r2SCAN with HSE06 band edges predicts that the point defect O_F in SrVO2(SeO3)F (Pbca) (Δμ at the growth limit of lowest defect ΔH_f) has a defect formation energy at the valence band maximum (q = +1) of -0.44 eV and a defect formation energy at the valence band maximum (q = -1) of 3.37 eV.
r2SCAN+rVV10 with HSE06 band edges predicts that Al on Ga's site in GaAl4Sb5 (Imm2) (in the growth that favours it most) has a defect formation energy at the valence band maximum (q = 0) of -0.01 eV.
r2SCAN with HSE06 band edges gives La on Cu's site in LaCuSe2 (P21/c) (in the growth that favours it most) a defect formation energy at the valence band maximum (q = +2) of 1.82 eV, a defect formation energy at the valence band maximum (q = +1) of 3.15 eV and a defect formation energy at the valence band maximum (q = 0) of 4.77 eV.
r2SCAN with HSE06 band edges predicts that the point defect Al_Sn in pabstite (BaSnSi3O9) (Δμ at the growth limit of lowest defect ΔH_f) (remark: further charges may be stable) has a defect formation energy at the valence band maximum (q = -1) of 3.25 eV.
r2SCAN+rVV10 with HSE06 band edges gives the point defect Te_i in ordered Cd0.75Zn0.25Te (P-43m) (Δμ at the growth limit of lowest defect ΔH_f) a defect formation energy at the valence band maximum (q = +3) of 2.26 eV, a defect formation energy at the valence band maximum (q = +2) of 1.64 eV, a defect formation energy at the valence band maximum (q = +1) of 1.51 eV, a defect formation energy at the valence band maximum (q = 0) of 1.85 eV, a defect formation energy at the valence band maximum (q = -1) of 3.87 eV and a defect formation energy at the valence band maximum (q = -2) of 5.48 eV.
r2SCAN with HSE06 band edges predicts that the point defect Bi_Sr in Sr2Bi2O7 (Imma) (Wyckoff position 4a at (0, 0, 0), chemical potentials set by the host's decomposition phases) has a defect formation energy at the valence band maximum (q = +1) of -1.56 eV and a defect formation energy at the valence band maximum (q = 0) of 0.10 eV.
r2SCAN with HSE06 band edges predicts that the point defect B_Ge in 4H-germanium (lattice site 4e (0, 0, 0.09), growth environment where the defect forms most readily) has a defect formation energy at the valence band maximum (q = 0) of 0.91 eV and a defect formation energy at the valence band maximum (q = -1) of 0.93 eV.
r2SCAN with HSE06 band edges predicts that Sm on Cd's site in CdGa4As4Se (R3m) (in the growth that favours it most) has a defect formation energy at the valence band maximum (q = +1) of 0.89 eV and a defect formation energy at the valence band maximum (q = 0) of 1.99 eV.
r2SCAN with HSE06 band edges gives the point defect Te_As in FeAs4 (C2221) (Wyckoff 8c, x = 0.18, y = 0.19, z = 0.62, in the chemical potential limit that most favors the defect) a defect formation energy at the valence band maximum (q = +1) of -0.28 eV and a defect formation energy at the valence band maximum (q = 0) of 1.21 eV.
r2SCAN with HSE06 band edges gives the point defect Cl_Se in CuAuSe4 (P21/m) (lattice site 2e (0.65, 0.25, 0.07), growth environment where the defect forms most readily) (remark: further charges may be stable) a defect formation energy at the valence band maximum (q = +1) of 0.83 eV, a defect formation energy at the valence band maximum (q = 0) of 1.30 eV and a defect formation energy at the valence band maximum (q = -1) of 2.29 eV.
r2SCAN with HSE06 band edges gives the point defect V_Sr in Ba3Sr4O7 (Immm) (4i site at (0, 0, 0.43), under the growth conditions most favorable for the defect) (remark: further charges may be stable) a defect formation energy at the valence band maximum (q = -1) of 2.71 eV and a defect formation energy at the valence band maximum (q = -2) of 3.38 eV.
r2SCAN with HSE06 band edges predicts that the point defect Ag_Si in β-silicon nitride (P63/m) (Δμ at the growth limit of lowest defect ΔH_f) has a defect formation energy at the valence band maximum (q = +1) of 8.54 eV, a defect formation energy at the valence band maximum (q = 0) of 8.96 eV, a defect formation energy at the valence band maximum (q = -1) of 10.26 eV, a defect formation energy at the valence band maximum (q = -2) of 12.49 eV and a defect formation energy at the valence band maximum (q = -3) of 15.92 eV.